DFT results

When a neutral sulfur-site vacancy (site 6 of 9) in rhombohedral TaW4S9Te in R3m (45-atom cell) is calculated with GFN1-xTB (tight binding), the electronic density of states near the Fermi level (within about 0.4 eV) is 0.262 states/eV per atom. We ran r2SCAN+SOC on Pt substituting for Ag in Mg4PdAg2 in R-3m (1 in 8) and found that its electronic density of states near the Fermi level (within about 0.4 eV) is 0.320 states/eV per atom.